Calculated properties

O<sub>12</sub>Pu<sub>3</sub>SrTl<sub>2</sub> (P-1, no. 2) was studied in r²SCAN+U, where its conventional cell volume (18 atoms) equals 302.8 Å³ and its volume per atom equals 16.82 Å³.
BiSbTe3 (P2/m) was studied in MACE-MPA-0+D3(BJ) (machine-learned potential), where its conventional cell volume (Z = 2) equals 328.1 Å³.
As<sub>2</sub>BaLi<sub>2</sub> (I4/mmm, no. 139) was studied in PBE, where its conventional cell volume equals 222.5 Å³, its number of formula units Z equals 2 and its volume per atom equals 22.25 Å³.
LuMn<sub>6</sub>Se<sub>8</sub> (Fm-3m, no. 225) was studied in HSE06 (remark: not the ground state), where its conventional cell volume (60 atoms) equals 1884 Å³ and its volume per atom equals 31.40 Å³.